Formula  Space group  Theory  Calculated excess of the least direct gap over the band gap by DD-RSH-CAM [eV]
SrAg2SiS4  I-42m  DD-RSH-CAM with spin-orbit coupling  0.66
Ag₃K₂RbAs₂  R-3m, no. 166  DD-RSH-CAM with spin-orbit coupling  0.00